r²SCAN+rVV10 run on Ba2GeSe4 [Ama2] finished: unit cell volume (Z = 4) = 896.8 Å³, volume per atom = 32.03 Å³
r²SCAN run on YbCuPb [P63/mmc] finished: unit cell volume (Z = 2) = 134.8 Å³
LDA run on CsCrTe2 [R3m] finished: unit cell volume (hexagonal axes, 12 atoms) = 355.9 Å³, volume per atom = 29.66 Å³
r²SCAN run on NiAuSn2 [P-3m1] finished: unit cell volume = 78.12 Å³, number of formula units Z = 1
r²SCAN+D3(BJ)-ATM run on SrScAgSeTe2 [Cmcm] finished: unit cell volume = 647.1 Å³, number of formula units Z = 4
r²SCAN+rVV10 run on Hg2S [Pnma] finished: unit cell volume = 305.9 Å³, number of atoms in the cell = 12
r²SCAN run on Au5InAl4 [P4/mmm] finished: unit cell volume = 172.4 Å³, number of formula units Z = 1
r²SCAN+rVV10 run on KPt2Te3 [R-3m] finished: unit cell volume (hexagonal axes) = 1056 Å³, number of formula units Z = 6, volume per atom = 29.32 Å³
EAM (force field) run on Ni2CuTi5 [Imm2] finished: unit cell volume (Z = 2) = 245.3 Å³, volume per atom = 15.33 Å³
r²SCAN run on Sr3MnN3 [P63/m] finished: unit cell volume (14 atoms) = 266.3 Å³, volume per atom = 19.02 Å³
HSE12 run on GaBNSb [Pmc21] finished: unit cell volume (Z = 2) = 137.5 Å³, volume per atom = 17.18 Å³
GGA-PBEsol run on Mn6PtAl2 [P-62m] (remark: doubtful) finished: unit cell volume (Z = 1) = 105.7 Å³
HSEsol run on Ca2AlTaO6 [P21/c] finished: unit cell volume (20 atoms) = 216.4 Å³, volume per atom = 10.82 Å³
rev-vdW-DF2 run on K2MgGeSe4 [I-42m] finished: unit cell volume (16 atoms) = 427.1 Å³, volume per atom = 26.69 Å³
GGA-PBEsol run on Cu3BiS4 [P-43m] finished: unit cell volume (Z = 1) = 157.9 Å³
r²SCAN run on Pd3Al7 [Im-3m] finished: unit cell volume = 662.8 Å³, number of atoms in the cell = 40
r²SCAN+U run on Na2CeNpCl8 [P-1] finished: unit cell volume = 356.4 Å³, number of formula units Z = 1
MACE-MPA-0 (machine-learned potential) run on MgMn3SeSTe2 [Cm] finished: unit cell volume (Z = 2) = 458.7 Å³, volume per atom = 28.67 Å³
r²SCAN+rVV10 run on AlGeS [R-3m] finished: unit cell volume (hexagonal axes) = 398.3 Å³, number of atoms in the cell = 18
GGA-PBEsol run on Ni2AuInBi [P3m1] finished: unit cell volume (5 atoms) = 88.73 Å³
r²SCAN+rVV10 run on HfZr3N2 [R-3m] finished: unit cell volume (hexagonal axes) = 573.1 Å³, number of formula units Z = 6
r²SCAN+rVV10 run on Y3Pt2Zn [P4/mmm] finished: unit cell volume (6 atoms) = 127.6 Å³, volume per atom = 21.27 Å³
GGA-PBE run on CdZnSSe [P3m1] finished: unit cell volume (8 atoms) = 198.6 Å³
r²SCAN run on Ti6Ni17Ge4Si3 [I4/mmm] finished: unit cell volume (Z = 2) = 724.8 Å³
MACE-MPA-0+D3(BJ) (machine-learned potential) run on SiH4 [C2/c] finished: unit cell volume (Z = 4) = 228.9 Å³, volume per atom = 11.44 Å³
revTPSS run on GaBP2 [P3m1] finished: unit cell volume = 125.8 Å³, number of formula units Z = 2, volume per atom = 15.72 Å³
GGA-PBE run on Au3In3Sb2 [Pmm2] finished: unit cell volume (8 atoms) = 210.7 Å³, volume per atom = 26.34 Å³
HSE06 run on Fe [P6/mmm] (remark: doubtful) finished: unit cell volume (3 atoms) = 38.93 Å³
r²SCAN run on Cu2ZnTiS4 [P-42m] finished: unit cell volume (8 atoms) = 151.9 Å³, volume per atom = 18.99 Å³
LDA run on Ca4Mg [I4/m] finished: unit cell volume = 363.4 Å³, number of atoms in the cell = 10
GGA-PBEsol run on ScCuSi [P-62m] finished: unit cell volume = 136.3 Å³, number of formula units Z = 3
r²SCAN run on Cd3S2Te [Cm] finished: unit cell volume (24 atoms) = 682.9 Å³